Simulation summary

DFT-r2SCAN predicts that Cu2O3 (space group R-3c) has a calculated direct band gap of 0.72 eV.
DFT-HSE06 gives C32H26CoF6N2O6 (space group P-1) a calculated direct band gap of 3.29 eV.
r²SCAN+U gives Ca2ZnPuO6 (space group P21/c) a calculated direct band gap of 1.26 eV.
DFT-HSE06 predicts that TaTiBiO6 (space group P-31c) has a calculated direct band gap of 3.29 eV, a calculated E_gap with SO coupling of 2.57 eV and a calculated min. direct gap (incl. SOC) of 2.74 eV.
r²SCANh gives SnCdCu2Te3Se (space group Cm) a calculated direct band gap of 0.64 eV, a crystallographic density D_x of 5.94 g/cm3 and an energy above the lowest-energy combination of other phases of 11 meV/atom.
DFT-HSE06 predicts that Sn3PtSe4S4 (space group P-3m1) has a calculated direct band gap of 1.71 eV.
DFT-HSE06 predicts that Li2SiO3 (space group Cmc2_1) has a calculated direct band gap of 7.50 eV.
GW (G0W0 from HSE06) predicts that Sb2AsSe2 (space group C2/m) has a calculated direct band gap of 0.60 eV, a quasiparticle renormalization factor Z at the VBM of 0.78, a quasiparticle weight at the conduction band minimum of 0.79, a calculated E_gap with SO coupling of 0.44 eV and a calculated min. direct gap (incl. SOC) of 0.59 eV.